Task: estimate the PET-OMat-S (machine-learned potential) result for K₂VBr₆ (C2/m, no. 12).
Answer: conventional cell volume 588.6 Å³, number of formula units Z 2 and volume per atom 32.70 Å³

Task: estimate the MACE-MPA-0 (machine-learned potential) result for CsY5S8 (C2/m).
Answer: unit cell volume (Z = 2) 781.4 Å³

Task: estimate the r2SCAN+D3(BJ)-ATM result for CuGa₂PSe₂ (I4̄m2, no. 119).
Answer: volume of the conventional unit cell (12 atoms) 252.3 Å³

Task: estimate the r2SCAN+rVV10 result for C₈H₆Cl₃NO (Pc, no. 7).
Answer: unit cell volume 436.6 Å³, number of formula units Z 2 and volume per atom 11.49 Å³

Q: What does DFT (LDA) give for pyrite-type SiO₂?
A: The unit cell volume (Z = 4) is 86.46 Å³ and the volume per atom is 7.205 Å³.

Q: What does MACE-MPA-0 (machine-learned potential) give for Ba₂Zn₄SiGe₃O₁₄ (Pm, no. 6)?
A: The volume of the unit cell (24 atoms) is 371.4 Å³ and the volume per atom is 15.47 Å³.

Task: estimate the DFT-HSE06 result for CrCu₈ (I4/mmm, no. 139).
Answer: cell volume (Z = 2) 225.1 Å³

Task: estimate the DFT-PBEsol result for LiBa₄B₃N₆ (Im3̄m, no. 229).
Answer: volume of the unit cell (28 atoms) 469.3 Å³

Q: What does AM05 give for Zn₅S₂Se₂Te (I4̄m2, no. 119)?
A: The unit-cell volume (20 atoms) is 456.0 Å³ and the volume per atom is 22.80 Å³.

Q: What does optPBE-vdW give for YNbO₄ (C2/m, no. 12)?
A: The unit cell volume (Z = 4) is 374.6 Å³ and the volume per atom is 15.61 Å³.

Task: estimate the DFT-r2SCAN result for SrSnGeO5 (C2/c).
Answer: volume of the unit cell (Z = 4) 433.3 Å³

Task: estimate the DFT-PBEsol result for TaVSe5 (I4mm) (remark: doubtful).
Answer: unit cell volume (14 atoms) 505.6 Å³ and volume per atom 36.11 Å³

Task: estimate the DFT-r2SCAN result for YPt₃B (P4mm, no. 99).
Answer: unit-cell volume 79.07 Å³ and number of atoms in the cell 5

Task: estimate the DFT-PBE result for MnS (P6₃/mmc, no. 194).
Answer: cell volume V (Z = 2) 64.91 Å³

Task: estimate the DFT-r2SCAN result for Sn2PbP2Se6 (P-3).
Answer: cell volume V (Z = 1) 309.5 Å³

Q: What does DFT (LDA) give for InGaP₂ (P3m1, no. 156)?
A: The unit cell volume is 89.02 Å³ and the number of formula units Z is 1.